compound  space group  method  net magnetic moment μ [μ_B/atom]
GdCl4  C2/m  r2SCAN+rVV10  0.00